Simulation summary

[DFT (PBEsol)] Ba2MgWS6 (Fm-3m): theoretical bandgap energy = 0.00 eV
[DFT (PBE)] In₂SeS, ultrathin sheet, biaxial strain ε_∥ = +1.2% (remark: without LO-TO splitting): highest optical phonon frequency at Γ = 254 1/cm
[PBEsol on HSE06 bands+SOC] antifluorite K₂Te, pressurized to 4.5 GPa: 300 K electron mobility averaged over x, y and z = 117.6 cm2/V·s
[hybrid DFT (HSE06)] Ca3Lu2Ge3O12 (Ia-3d): theoretical bandgap energy = 5.16 eV